{"formula": "La2Zn6Ge3 (lanthanum zinc germanide)", "sg": "P-62m, No. 189", "case": "Al_Zn (7-fold site), 1 of 18 replaced", "xc": "r2SCAN+SOC", "remark": "doubtful: it includes the strain energy of another functional's geometry", "substitution energy [eV]": 0.28}
{"formula": "intermetallic TaZnAl2", "sg": "P4/mmm, No. 123", "case": "Mo_Ta, 1 of 8 replaced", "xc": "r2SCAN+D3(BJ)-ATM", "substitution energy [eV]": 0.40}
{"formula": "MgCd4S3Se2", "sg": "Cm, No. 8", "case": "Pb_Cd (site 4 of 4), 1 of 16 replaced", "xc": "TM", "remark": "doubtful: it includes the strain energy of another functional's geometry", "substitution energy [eV]": 0.81}
{"formula": "In3Te4 (indium telluride)", "sg": "R-3m, No. 166", "case": "Zn_In (site 1 of 2), 1 of 12 replaced", "xc": "optB88-vdW", "remark": "doubtful: it includes the strain energy of another functional's geometry", "substitution energy [eV]": 0.35}
{"formula": "MnTiVSe4 (manganese titanium vanadium selenide)", "sg": "P1, No. 1", "case": "Sn_Ti, 1 of 4 replaced", "xc": "PET-OMat-S (machine-learned potential)", "substitution energy [eV]": 2.69}
{"formula": "4H(b)-TaSe2", "case": "Lu_Ta (site 2 of 2), 1 of 12 replaced", "xc": "optB88-vdW", "remark": "doubtful: it includes the strain energy of another functional's geometry", "substitution energy [eV]": -0.94}
{"formula": "Sn2SSe2Te", "sg": "C2/m, No. 12", "case": "Cl_Te, 1 of 4 replaced", "xc": "DFT (PBEsol)", "substitution energy [eV]": -1.33}
{"formula": "YPtSi (yttrium platinum silicide)", "sg": "Pnma, No. 62", "case": "Lu_Y, 1 of 8 replaced", "xc": "DFT (r2SCAN)", "substitution energy [eV]": 0.08}
{"formula": "LiBiO3 (lithium bismuth oxide)", "sg": "R3c, No. 161", "case": "W_Bi, 1 of 8 replaced", "xc": "DFT (r2SCAN)", "remark": "doubtful: two programs disagree under PBEsol", "substitution energy [eV]": -5.82}
{"formula": "Ba2LaRuO6", "sg": "P-1", "case": "Si substituting for Ru, 1 in 4", "xc": "MACE-MPA-0+D3(BJ) (machine-learned potential)", "remark": "not the ground state", "substitution energy [eV]": -4.25}
{"formula": "Sn4PtS10", "sg": "P-3m1", "case": "P substituting for S (site 3 of 5), 1 in 30", "xc": "r2SCAN+D3(BJ)", "substitution energy [eV]": 2.47}
{"formula": "ilmenite-type ZnGeO3", "sg": "R-3", "case": "Rh substituting for Zn, 1 in 8", "xc": "MACE-MPA-0 (machine-learned potential)", "substitution energy [eV]": 2.79}